First-principles data

LDA (VWN) predicts that RhPt2Sn2 intermetallic in P-3m1 has a density of states within about 0.2 eV of the Fermi level of 0.579 states/eV per atom.

r2SCAN+rVV10 predicts that Rb3Ac2PuTe6 in C2/m has a mean Bader charge (Rb) of 0.78 e, a mean Bader charge (Ac) of 1.92 e, a mean Bader charge (Pu) of 1.65 e and a mean Bader charge (Te) of -1.31 e.

r2SCAN meta-GGA predicts that YBO3 in R-3c has a mean Bader basin volume (Y) of 12.5 Å³, a mean Bader basin volume (B) of 1.6 Å³ and a mean Bader basin volume (O) of 15.1 Å³.

r2SCAN meta-GGA gives a (11-20)-oriented surface of CoCu2 intermetallic in P-6m2 (7.4 Å film) a density of states within about 0.2 eV of the Fermi level of 0.472 states/eV per atom and a largest spin moment on one atom of 2.065 μB.

r2SCAN meta-GGA gives Y2Rh6B (yttrium rhodium boride) in Fm-3m (remark: metallic, and in good metals electrons carry most of the heat) a bulk over shear modulus of 2.21, a longitudinal sound speed of 5.55 km/s, a transverse sound speed of 2.95 km/s, a mean sound speed of 3.30 km/s, a Debye temperature of 397 K and a minimum lattice thermal conductivity of 1.0 W/(m K).

r2SCAN meta-GGA gives Ta2Cr3Fe intermetallic in R-3m (remark: metallic, and in good metals electrons carry most of the heat) a bulk over shear modulus of 2.61, a longitudinal sound speed of 5.48 km/s, a transverse sound speed of 2.76 km/s, a mean sound speed of 3.09 km/s, a Debye temperature of 386 K and a minimum lattice thermal conductivity of 1.1 W/(m K).

r2SCAN+U gives Tl2U3TaO12 (thallium uranium tantalum oxide) in P-1 an energy above hull of 52 meV/atom and a density of 7.36 g/cm³.

r2SCAN with HSE06 band edges gives a substitutional F impurity at the O site (F_O) in Sr2MgMoO6 (strontium magnesium molybdenum oxide) in I4/m (site 8h at 0.22 0.29 0) (remark: further charges may be stable) a zero phonon line (hole capture at charge 0) of 2.88 eV, a relaxation energy (hole capture at charge 0) of 0.85 eV, a mean phonon energy (hole capture at charge 0) of 79 meV, a lower bound on the Huang Rhys factor (hole capture at charge 0) of 10.8, a classical barrier to nonradiative capture (hole capture at charge 0) of 1.21 eV and an emission peak if radiative (hole capture at charge 0) of 2.03 eV.

r2SCAN meta-GGA gives LaNiRhSnSb in P4/nmm a wavelength (dip in reflectance) of 430 nm and a reflectance (dip in reflectance) of 40 %.

HSE06 hybrid DFT gives Cu3CrSe4 in P-43m a calculated gap of one spin of 2.93 eV.

r2SCAN+rVV10 with HSE06 band edges predicts that a ZnCN2 (110)/CuGaS2 (101) stack has a valence offset (film less substrate) of -1.82 eV and a conduction offset (film less substrate) of 0.919 eV.

r2SCAN meta-GGA predicts that Fe3Ni12Rh intermetallic in P4/mmm has a mean Bader charge (Fe) of 0.52 e, a mean Bader charge (Ni) of -0.10 e and a mean Bader charge (Rh) of -0.32 e.